Calculated properties

At the r2SCAN+SOC level, Nb<sub>4</sub>C<sub>3</sub>P [R-3m] shows a unit-cell volume (hexagonal axes) of 300.0 Å³, a number of formula units Z of 3 and a volume per atom of 12.50 Å³.

At the PBEsol+D3(BJ) level, NaCl<sub>2</sub> [I4/mmm] shows a conventional cell volume (Z = 4) of 283.5 Å³.

According to LAK, CaIn<sub>2</sub>Bi [P4/mmm] has a unit cell volume of 120.7 Å³, a number of formula units Z of 1 and a volume per atom of 30.19 Å³.

At the r2SCAN level, InGa<sub>5</sub>N<sub>4</sub> [P3m1] shows a unit cell volume of 1094 Å³ and a number of formula units Z of 8.

According to r2SCAN+rVV10, Er<sub>2</sub>HfS<sub>5</sub> [C2/m] has a conventional cell volume (Z = 4) of 768.6 Å³.

According to r2SCAN+D3(BJ), CI<sub>3</sub>F<sub>3</sub>Si [C2/m] has a unit cell volume of 937.8 Å³, a number of formula units Z of 4 and a volume per atom of 29.31 Å³.

According to MACE-MPA-0 (machine-learned potential), Al<sub>3</sub>BP<sub>4</sub> [Cm] has a conventional cell volume of 298.2 Å³ and a number of atoms in the cell of 16.

According to r2SCANh, SrMgSe<sub>2</sub> [R-3m] has a volume of the conventional unit cell (hexagonal axes, 12 atoms) of 303.0 Å³ and a volume per atom of 25.25 Å³.

According to r2SCAN, Na<sub>3</sub>CrV<sub>3</sub>Se<sub>8</sub> [R-3m] has a conventional cell volume (hexagonal axes, 45 atoms) of 981.0 Å³.

At the PBEsol level, NbW<sub>2</sub> [Fmmm] shows a cell volume of 194.3 Å³, a number of atoms in the cell of 12 and a volume per atom of 16.19 Å³.

According to HSE06, Sc2Ti2O7 [C2/m] has a unit-cell volume of 263.3 Å³, a number of formula units Z of 2 and a volume per atom of 11.97 Å³.

At the rVV10 level, V<sub>4</sub>Se<sub>3</sub>S<sub>5</sub> [Cm] shows a cell volume V of 461.1 Å³, a number of atoms in the cell of 24 and a volume per atom of 19.21 Å³.